Simulation summary

Mg6Ag5Al intermetallic (No. 71); r²SCAN; cell volume 435.6 Å³; number of atoms in the cell 24
nickel palladium telluride (Ni3PdTe4) (No. 164); r²SCAN; cell volume (Z = 1) 153.0 Å³; volume per atom 19.13 Å³
cubic CsO4Cl (F-43m); HSE06; cell volume (Z = 4) 510.9 Å³; volume per atom 21.29 Å³
Ti3Ag4 intermetallic (No. 139); PBEsol; cell volume 230.0 Å³; number of atoms in the cell 14
La5Pt2Pb intermetallic (No. 140); PBE; cell volume (Z = 4) 973.1 Å³
barium palladium iridium silicide (BaPdIrSi2) (No. 119); PBEsol; cell volume 201.7 Å³; number of atoms in the cell 10
indium bromide (InBr2) (No. 88); r²SCAN; cell volume (24 atoms) 862.8 Å³
silver nickel fluoride (Ag2NiF8) (No. 2); r2SCAN+U; cell volume (Z = 1) 147.8 Å³